Calculated properties

Crystal; Symmetry; Functional; Result
monoclinic Cd2(SO4)(OH)2; No. 14; r2SCAN shifted to the HSE06 gap; "refractive index at 589 nm in a direction 4° from the a axis 1.69; refractive index n along [010] at λ = 589 nm 1.70; n (λ = 589 nm, E nearly ⊥ ab) 1.70"
SrMn3(BO3)4; C2; r2SCAN+U shifted to the HSE06 gap; "RI at 589 nm (44° from the c axis) 0.88; refractive index n along [010] at λ = 589 nm 1.70; refractive index at 589 nm in a direction 22° from the a axis 2.13"
C12H9CdCl2N3; P-1; r2SCAN+rVV10 shifted to the HSE06 gap; "refractive index at 589 nm in a direction 33° from the a axis 1.66; RI at 589 nm (24° from the c axis) 1.99; principal refractive index at 589 nm (40° from b) 2.36"
tetragonal K2TaF6; No. 136; r2SCAN shifted to the HSE06 gap; "ordinary index no at 589 nm (E ⊥ c) 1.41; real part of the refractive index for E ∥ c at 589 nm 1.43"
monoclinic RbCoC4O4; No. 15; r2SCAN shifted to the HSE06 gap; "RI at 589 nm (11° from the c axis) 1.76; refractive index at 589 nm in a direction 24° from the a axis 1.78; refractive index n along [010] at λ = 589 nm 1.83"
hexagonal Ba3Mn2ZrO9; No. 194; r2SCAN+U shifted to the HSE06 gap; "ordinary index no at 589 nm (E ⊥ c) 2.26; real part of the refractive index for E ∥ c at 589 nm 2.34"
rhombohedral Ce2TeF4; No. 166; r2SCAN+U shifted to the HSE06 gap; "ordinary index no at 589 nm (E ⊥ c) 2.19; real part of the refractive index for E ∥ c at 589 nm 2.24"
rhombohedral FrAcPo2; No. 166; r2SCAN+rVV10 shifted to the HSE06 gap; "ordinary index no at 589 nm (E ⊥ c) 2.93; real part of the refractive index for E ∥ c at 589 nm 2.75"
CsAg2F7; C2/c; r2SCAN shifted to the HSE06 gap; "n (λ = 589 nm, E nearly ⊥ ab) 1.61; refractive index n along [010] at λ = 589 nm 1.87; refractive index at 589 nm in a direction 5° from the a axis 1.89"
monoclinic Rb2H4TeO6; No. 15; r2SCAN+rVV10 shifted to the HSE06 gap; "refractive index n along [010] at λ = 589 nm 1.60; refractive index at 589 nm in a direction 20° from the a axis 1.60; RI at 589 nm (14° from the c axis) 1.62"
AgFeF5; C2/c; r2SCAN+U shifted to the HSE06 gap; "RI at 589 nm (42° from the c axis) 1.56; refractive index at 589 nm in a direction 16° from the a axis 1.77; refractive index n along [010] at λ = 589 nm 1.97"
tetragonal Li2Sc2NiPdPb2; No. 115; r2SCAN shifted to the HSE06 gap; "ordinary index no at 589 nm (E ⊥ c) 4.73; real part of the refractive index for E ∥ c at 589 nm 4.54"